Simulation summary

| Formula | Space group | Method | Result |
|---|---|---|---|
| ZrTiAuIn | P4mm | r²SCAN | imaginary dielectric function ε2 (interband only) at 0.5 eV 54; imaginary dielectric function ε2 (interband only) at 0.75 eV 39; imaginary dielectric function ε2 (interband only) at 1 eV 34; imaginary dielectric function ε2 (interband only) at 1.25 eV 25; imaginary dielectric function ε2 (interband only) at 1.5 eV 18; imaginary dielectric function ε2 (interband only) at 2 eV 15 |
| hexagonal Ag2Mg3Sr | P6/mmm, hexagonal | r²SCAN | imaginary dielectric function ε2 (interband only) at 3 eV 3.0; imaginary dielectric function ε2 (interband only) at 5 eV 2.3 |
| Y2SnTe | P4/mmm | r2SCAN+rVV10 | imaginary dielectric function ε2 (interband only) at 3 eV 9.0; imaginary dielectric function ε2 (interband only) at 5 eV 7.2 |
| cubic BaRhSn | P2_13, cubic | r²SCAN | imaginary dielectric function ε2 (interband only) at 3 eV 6.5; imaginary dielectric function ε2 (interband only) at 5 eV 4.5 |